Simulation summary

Within HSE06, In<sub>3</sub>ZnAu<sub>2</sub>Y<sub>2</sub>Ca [Imm2, orthorhombic] is found to have a V/N of 23.0 A^3/atom.
Cu<sub>3</sub>Pd<sub>3</sub>Fe<sub>2</sub> [Immm, orthorhombic] was studied in r²SCAN, where its μ<sub>0M</sub> equals 0.74 T and its spin polarization of the density of states at the Fermi level equals -44 %.
Within r2SCAN+U, CsMo<sub>4</sub>O<sub>28</sub>P<sub>7</sub> [P-1, triclinic] is found to have an average electron effective mass of 46.00 mₑ.
N-type carriers in Al<sub>2</sub>ZnTe<sub>3</sub>Se [P1, triclinic] was studied in HSE06 + spin-orbit coupling, where its Seebeck coefficient S at T = 600 K and doping concentration 1e+18 cm⁻³ equals -459 μV/K, its Seebeck coefficient S at T = 600 K and doping concentration 1e+19 cm⁻³ equals -272 μV/K, its Seebeck coefficient S at T = 600 K and doping concentration 1e+20 cm⁻³ equals -136 μV/K and its Seebeck coefficient S at T = 600 K and doping concentration 1e+21 cm⁻³ equals -73 μV/K.
BeZnS2 [P3m1] (-1% uniaxial strain along [1-100]) was studied in PBEsol0, where its calculated direct band gap equals 4.986 eV.
Within r²SCAN, neutral V<sub>Bi</sub> in BiGa<sub>8</sub>As<sub>7</sub> [F-43m, cubic] (Bi-rich limit) is found to have an unrelaxed E<sub>form</sub> of 2.38 eV.
Within r²SCAN, Ta<sub>2</sub>LaN<sub>4</sub> [Cmcm, orthorhombic] is found to have a G of 149 GPa, a modulus of elasticity of 372 GPa, a ν of 0.25, a density of 10.6 g/cc, a bulk modulus of 251 GPa and a universal anisotropy factor A<sub>U</sub> of 0.07.
Fe<sub>4</sub>MoTi<sub>5</sub> [P4/mmm, tetragonal] was studied in r²SCAN (remark: metallic, and in good metals electrons carry most of the heat), where its B/G equals 2.27, its longitudinal acoustic velocity equals 6.74 km/s, its transverse wave speed c<sub>T</sub> equals 3.55 km/s, its average sound speed v<sub>avg</sub> equals 3.97 km/s, its Debye temperature θ<sub>D</sub> equals 499 K and its theoretical minimum κ<sub>L</sub> equals 1.4 W/m-K.